## Cr1 F2 Mg1 O8 P2 V1 [P-1]
r2SCAN+U results
mean electron mass: 3.20 m_e

## RbKCl6 [P2/m]
r2SCAN+rVV10 results
mean electron mass: 2.00 m_e

## In6 N5 P1 [P31m]
hybrid DFT (HSE06) results
mean electron mass: 0.06 m_e

## Cr1 O8 P2 Ra1 [C2/m]
r2SCAN+U results
mean electron mass: 1.30 m_e

## CdC10N2H8Br2 [Cmmm]
r2SCAN+rVV10 results
mean electron mass: 4.50 m_e

## Al1 B2 Ga1 N4 [R3m]
AM05 results
mean electron mass: 0.41 m_e

## TlIrCl6 [R-3m]
r2SCAN+rVV10 results
mean electron mass: 2.40 m_e

## Bi11 Co2 O20 [P1]
r2SCAN+U results
mean electron mass: 7.50 m_e

## Cr1 Hf2 Na2 S6 [C2/m]
DFT (r2SCAN) results
mean electron mass: 1.40 m_e

## C10H10F6BrN2P [C2/m]
r2SCAN+rVV10+SOC results
remark: doubtful
mean electron mass: 2.78 m_e

## C2 F3 N1 [Cmc2_1], at 3 GPa
rVV10 results
mean electron mass: 1.90 m_e

## O3 Pb1 Ti1 [P2_1/c]
DFT (r2SCAN) results
mean electron mass: 0.99 m_e

## Al1 K1 Te2 [P4_2/m], (001) plane strained biaxially by -3%
SOGGA results
mean electron mass: 0.66 m_e

## Rb3ClBr2 [P-3m1]
DFT-LDA results
mean electron mass: 0.38 m_e

## Ge2 In2 O7 [Fd-3m], (111) plane strained biaxially by +1.5%
DFT (PBEsol) results
mean electron mass: 0.18 m_e

## Ga1 O7 Rb1 Se2 [R-3m]
DFT (r2SCAN) results
mean electron mass: 0.54 m_e